First-principles data

NaNdSe2 (R-3m); r²SCAN+rVV10; conventional cell volume (hexagonal axes, 12 atoms) 322.4 Å³
BaSrZn2Si2 (P-3m1); PBEsol; conventional cell volume 146.7 Å³; number of formula units Z 1
Mo2RhCo (Pmmm); r2SCAN; conventional cell volume 54.53 Å³; number of formula units Z 1
YSeO3F (P21/m); r²SCAN+rVV10; conventional cell volume 197.4 Å³; number of formula units Z 2
CeIr2 (Fd-3m); r2SCAN; conventional cell volume (24 atoms) 436.3 Å³; volume per atom 18.18 Å³
Nb(BO3)(TeO3) (P-1); HSE06; conventional cell volume (18 atoms) 270.5 Å³; volume per atom 15.03 Å³
CrSb(PO4)2 (P21/m); r²SCAN+U; conventional cell volume 302.6 Å³; number of atoms in the cell 24; volume per atom 12.61 Å³
Li3NbO4 (I4/mmm); PBEsol; conventional cell volume 141.6 Å³; number of formula units Z 2
Pb2SnTiO6 (Pmm2); PBE; conventional cell volume (Z = 1) 148.8 Å³; volume per atom 14.88 Å³
Al5N2P2Sb (R3m); PET-OMat-S (machine-learned potential); conventional cell volume (hexagonal axes, Z = 3) 525.5 Å³
Mg2Pd2Zn (Immm); optB88-vdW; conventional cell volume (10 atoms) 177.8 Å³
Pr2AlNiO6 (R-3); PET-OMat-S (machine-learned potential); conventional cell volume (hexagonal axes, Z = 3) 341.7 Å³; volume per atom 11.39 Å³